Computed values

compound & space group & case & functional & remark & result \\
\hline
PrAlO3 (0001) deposited on rhombohedral Al2O3 (01-12) & - & - & r2SCAN+rVV10 with HSE06 band edges & 4f levels left out & valence band offset of PrAlO3 with respect to Al2O3 -0.969 eV; conduction band offset of PrAlO3 with respect to Al2O3 -3.72 eV \\
BaAg3Sn & I4mm & - & r2SCAN meta-GGA & - & ⟨q_Bader⟩(Ba) 1.32 e; ⟨q_Bader⟩(Ag) -0.38 e; ⟨q_Bader⟩(Sn) -0.20 e \\
Na2PtS3 & C2/m & - & r2SCAN meta-GGA & - & valence-band separation Ev1 − Ev2 0.09 eV \\
CrB-type ZrAl & Cmcm & V_{Zr}^{×}, in the zirconium-rich limit & r2SCAN meta-GGA & - & unrelaxed defect formation energy 3.79 eV \\
TaNbWMo & F-43m & uniaxially strained by +2.25% along [001] & HISS & - & cell volume per atom 16.7 A^3/atom \\
CrTi3(PO4)6 & R3 & - & r2SCAN shifted to the HSE06 gap & - & calculated optical absorption onset relative to Eg 0.04 eV; threshold energy for direct absorption of 10 per micrometer 1.60 eV; optical absorption coefficient for vertical transitions at a wavelength of 589 nm 32 per μm; ideal solar conversion efficiency of a 0.5 micron thick PV cell without phonon-assisted absorption 31.4 % \\
CsCrSe2 & R-3m & - & r2SCAN meta-GGA & without LO-TO splitting & ω_max(Γ) 260 cm⁻¹ \\
YScAl6 & P-6m2 & - & r2SCAN meta-GGA & - & electronic DOS at the Fermi energy 0.39 per eV per atom \\
C6H6BFO2 & P2_1/c & - & r2SCAN+rVV10 & - & shear modulus G 8.2 GPa; Young modulus 20.9 GPa; Poisson ratio 0.27; calculated density 1.59 g/cc; incompressibility K 12.9 GPa; universal elastic anisotropy index 4.3 \\
arsenic triacetate & R3c & - & r2SCAN+rVV10 & - & E_hull 145 meV per atom; atomization energy per atom 4.63 eV/atom; calculated density 1.91 g/cc \\
cesium bromate & R3m & - & r2SCAN meta-GGA & - & ε(0) 5.6 \\
Ba2InV3O11 & P2_1/c & - & r2SCAN meta-GGA & - & nearest-neighbour V–O distance 1.64 Å; nearest-neighbour In–O distance 2.07 Å; nearest-neighbour Ba–O distance 2.55 Å \\
Ta2VFe3 & R-3m & neutral antisite vanadium on the iron sublattice, 24-site supercell, all Δμ = 0 relative to the elemental phases & r2SCAN+rVV10 & doubtful & ΔEf -0.08 eV \\
ScZrCu & C2/m & - & r2SCAN meta-GGA & - & net spin moment 0.17 μ_B/atom \\
TiRh2Cu & P4/mmm & - & r2SCAN meta-GGA & - & copper electric field gradient (Vzz) -2.26 ×10²¹ V/m²; quadrupole asymmetry parameter for copper 0.00; abs(CQ) for Cu 12.0 MHz; maximum copper nuclear quadrupole resonance (NQR) frequency 6.02 MHz \\
InZrTaN4 & C2/m & - & r2SCAN meta-GGA & - & calculated density 7.96 g/cc; atomization energy per atom 6.14 eV/atom \\
Ca3Ni6Sb4As2 & Immm & - & r2SCAN meta-GGA & - & absorptive part of the interband relative permittivity at 3 eV 9.7; absorptive part of the interband relative permittivity at 5 eV 6.7 \\
Ti3VRu2 & P4/mmm & - & r2SCAN with spin–orbit coupling & - & magnetic anisotropy constant K 0.10 MJ/m³; E_MCA 0.057 meV per magnetic atom \\
CaAlO(BO3) & Ccc2 & - & an estimate of Ce³⁺'s light (r2SCAN+U ΔSCF and a learned potential's force constants, scaled to measurement) & - & estimated photon energy of 5d → 4f emission from trivalent cerium 3.51 eV \\
Ta3Al & Pm-3n & (111) slab & r2SCAN meta-GGA & - & work function φ 3.96 eV \\
Ti2Ni7 & Fmmm & - & PET-OMat-S (machine-learned potential) & without LO-TO splitting & ω_max(Γ) 442 cm⁻¹ \\
zinc tin antimonide & I-42d & - & vdW-DF-C09 & - & frequency of the lowest Γ-point optical mode (negative values denote imaginary frequencies) 46.67 cm⁻¹ \\
HfAuIn & F-43m & - & r2SCAN meta-GGA & signs depend on the cell's orientation & r41^ion -0.43 pm/V \\
dipotassium sodium hexafluoroaluminate & Fm-3m & conduction-band electrons & HSE06 with spin–orbit coupling & - & absolute Seebeck coefficient S(T = 600 K) at doping level N = 1e+18 cm⁻³ -502 uV/K; absolute Seebeck coefficient S(T = 600 K) at doping level N = 1e+19 cm⁻³ -306 uV/K; absolute Seebeck coefficient S(T = 600 K) at doping level N = 1e+20 cm⁻³ -130 uV/K \\